Calculated properties

Within r2SCAN+rVV10, monolayer MoTe2 on ZrSiS is found to have a unrelaxed work of separation of 0.308 J/m², a spacing of 3.505 Å, a work function of the contact of 4.817 eV and a change of vacuum level on adding the sheet of -0.041 eV.

trigonal TlMnCrCl$_6$ (P312) was studied in r2SCAN+U+rVV10, where its Curie Weiss temperature equals 10 K.

Within r2SCAN+U+rVV10, triclinic CoTa$_2$F$_{12}$ (P$\bar{1}$) is found to have a mean on site force constant (Co) of 205 N/m, a mean on site force constant (Ta) of 745 N/m and a mean on site force constant (F) of 169 N/m.

cubic RbNa$_3$Ca$_4$Br$_{12}$ (Im$\bar{3}$) was studied in r2SCAN+rVV10, where its highest NQR line (Br) equals 27.8 MHz.

tetragonal ordered Fe$_3$Ga$_{0.2}$Al$_{0.8}$ (P4/mmm) was studied in DFT (r2SCAN), where its resistivity times mean free path along worst axis equals 22.0 ×10⁻¹⁶ Ω m² and its spin polarisation of current equals 24 %.

Within r2SCAN+D4, tetragonal tungsten(VI) oxytetrachloride (I4) (remark: without LO-TO splitting) is found to have a highest zone-center phonon frequency of 827 cm-1.

orthorhombic Cu$_2$Al (Cmcm) was studied in DFT (r2SCAN), where its colour CIELAB (L*) equals 75, its colour CIELAB (a*) equals -2, its colour CIELAB (b*) equals -8 and its colour CIELAB (C*) equals 8.

trigonal HgAlSeBr (P3m1) was studied in r2SCAN+rVV10, where its energy above hull equals 73 meV/atom, its cohesive energy equals 2.94 eV/atom, its density equals 5.53 g/cm³ and its formation energy with spin-orbit coupling equals -0.751 eV/atom.

Within PBEsol+DMFT, kagome iron germanide(10$\bar{1}$1) surface (4.8 Å thick) is found to have a largest lasting moment of a d shell in the paramagnet of 1.394 μB, a largest instantaneous moment of a d shell of 2.131 μB and a mass enhancement of the quasiparticles of 3.058.

tetragonal ScHfAl (P4/nmm) was studied in DFT (PBEsol), where its phonon-limited resistivity at 300 K equals 59 μΩ cm.

Within DFT (r2SCAN), rhombohedral Co$_2$Ir$_3$ (R$\bar{3}$m) is found to have an electrons per atom (filled shells, Co 3d) of 7.7, a band centre from the Fermi level (filled shells, Co 3d) of -2.72 eV, an electrons per atom (filled shells, Ir 5d) of 7.9 and a band centre from the Fermi level (filled shells, Ir 5d) of -3.78 eV.

Within DFT (r2SCAN), cubic Hf$_3$Ga (Pm$\bar{3}$m) is found to have a reflectance (450 nm) of 54 %, a reflectance (550 nm) of 61 %, a reflectance (633 nm) of 62 % and a reflectance (650 nm) of 60 %.

Within DFT (r2SCAN), Sc12In3Ga (P4/mmm) is found to have an elastic constant (C11) of 113 GPa, an elastic constant (C12) of 43.1 GPa, an elastic constant (C13) of 42.2 GPa, an elastic constant (C33) of 113 GPa, an elastic constant (C44) of 49.9 GPa and an elastic constant (C66) of 51.2 GPa.

triclinic K$_2$Ca$_4$USi$_4$O$_{16}$ (P$\bar{1}$) was studied in hybrid DFT (HSE06), where its computed least direct gap equals 4.01 eV, its computed band gap with spin-orbit coupling equals 3.90 eV and its computed least direct gap with spin-orbit coupling equals 3.90 eV.

Within r2SCAN+U+rVV10, TlMgFeCl5 (C2/c) is found to have a net magnetic moment of 0.0 μB/atom.

A Mg monovacancy in trigonal Mg$_2$In$_2$Se$_5$ (P$\bar{3}$m1) was studied in hybrid DFT (HSE06) (remark: further charges may be stable), where its transition level above valence band (+4/+3) equals 0.13 eV, its transition level below conduction band (+4/+3) equals 1.32 eV, its transition level above valence band (+3/+2) equals 0.36 eV, its transition level below conduction band (+3/+2) equals 1.09 eV, its transition level above valence band (+2/0) equals 0.52 eV and its transition level below conduction band (+2/0) equals 0.93 eV.

Within r2SCAN+rVV10, rhombohedral NH$_4$(HF)$_3$F (R3c) is found to have a shear modulus of 7.7 GPa, a Young's modulus of 20.5 GPa, a Poisson ratio of 0.34, a density of 1.66 g/cm³, a hydrostatic bulk modulus of 19.9 GPa and a universal anisotropy index of 1.8.

Within r2SCAN + SOC, negative charge carriers (e⁻) in orthorhombic SrAlH$_5$ (Pbcm) is found to have a highest power factor over relaxation time (300 K) of 4.8 ×10¹⁰ W/(m K² s) and a highest power factor over relaxation time (600 K) of 13 ×10¹⁰ W/(m K² s).

orthorhombic KCuUSe$_3$ (Cmcm) was studied in r2SCAN+rVV10 shifted to the HSE06 gap, where its refractive index at 589 nm (along a) equals 2.77, its refractive index at 589 nm (along b) equals 2.36 and its refractive index at 589 nm (along c) equals 2.98.

rhombohedral Mg$_3$MoO$_6$(11$\bar{2}$0) surface (R3) (O termination above 2 O, from the bulk band edges) was studied in DFT (r2SCAN), where its surface electron affinity equals 5.0 eV.

Within PET-OMat-S (machine-learned potential), tetragonal Ca$_2$GaSn (P4/mmm) is found to have a lowest optical phonon at the zone centre (negative if imaginary) of 19.66 cm⁻¹.

NiHfO3 (R3c) was studied in r2SCAN+U, where its net magnetic moment equals 0.0 μB/atom.

Within DFT (r2SCAN), CaLa2Rh4As3 (P-4m2) is found to have an interband ε2 (0.5 eV) of 19, an interband ε2 (0.75 eV) of 23, an interband ε2 (1 eV) of 26, an interband ε2 (1.25 eV) of 23, an interband ε2 (1.5 eV) of 13 and an interband ε2 (2 eV) of 25.

Within hybrid DFT (HSE06), tetragonal ordered Mg$_{0.5}$Zn$_{0.5}$S (P$\bar{4}$m2) (under biaxial strain of -0.75% in the (001) plane) (remark: without LO-TO splitting) is found to have a highest zone-center phonon frequency of 354 cm-1.